1. copper uranium oxide CuU3O10 (P-1, No. 2): r2SCAN+U size of the spin moment per copper atom with spin-orbit interaction included 0.72 μ_B
2. calcium copper oxide Ca5Cu6O12 (P2/c, No. 13), double counting: fixed, bands: pbesol, kelvin: 600: PBEsol+DMFT at 600 K with a fixed double counting smaller of the magnetic-ion shares of the valence and conduction band edge states in DMFT, taken as 0 when no gap exists or a wide band sets it 0.00 %
3. Tl2Hg2UI6 (C2/m): HSE06 hybrid DFT calculated lowest direct bandgap 1.80 eV
4. C2/m SrBi2O4(100) on R-3m RbTmO2(10-14): r2SCAN+rVV10 interfacial work of separation 0.48 J m-2, shortest interfacial contact distance 2.56 Å, interface dipole 0.62 eV